{"compound": "Ni5Rh3Ag", "space_group": "Fmm2, #42", "method": "HSE06", "unit cell volume [Å³]": 475.8, "number of atoms in the cell": 36}